Simulation summary

As2Mo (C2/m, monoclinic) by PET-OMAD-S (machine-learned potential) → frequency of the lowest Γ-point optical mode (negative values denote imaginary frequencies) 138.6 cm⁻¹, orientation-averaged linear thermal expansion coefficient α_L(300 K) 9.420 ppm/K, heat-capacity-weighted average of the mode Grüneisen parameters at 300 K 1.727, heat capacity at constant pressure (300 K) 70.53 J/(mol K), third-law entropy at 298.15 K 88.05 J/(mol K)
CaN2Zr (R-3m, rhombohedral) by PET-OMAD-S (machine-learned potential) → frequency of the lowest Γ-point optical mode (negative values denote imaginary frequencies) 143.1 cm⁻¹, orientation-averaged linear thermal expansion coefficient α_L(300 K) 8.849 ppm/K, linear thermal expansion coefficient perpendicular to the c axis at 300 K 11.62 ppm/K, c-axis coefficient of thermal expansion (CTE) at 300 K 3.305 ppm/K, heat-capacity-weighted average of the mode Grüneisen parameters at 300 K 1.717, heat capacity at constant pressure (300 K) 80.36 J/(mol K)
Sr3MgO (Pm-3m) by r2SCAN → frequency of the lowest Γ-point optical mode (negative values denote imaginary frequencies) 90.64 cm⁻¹, orientation-averaged linear thermal expansion coefficient α_L(300 K) 22.69 ppm/K, heat-capacity-weighted average of the mode Grüneisen parameters at 300 K 1.722, heat capacity at constant pressure (300 K) 126.55 J/(mol K), third-law entropy at 298.15 K 200.15 J/(mol K)
Ta2TiW (F-43m, cubic) by r2SCAN → frequency of the lowest Γ-point optical mode (negative values denote imaginary frequencies) 109.7 cm⁻¹, orientation-averaged linear thermal expansion coefficient α_L(300 K) 7.027 ppm/K, heat-capacity-weighted average of the mode Grüneisen parameters at 300 K 1.762, heat capacity at constant pressure (300 K) 100.60 J/(mol K), third-law entropy at 298.15 K 155.00 J/(mol K)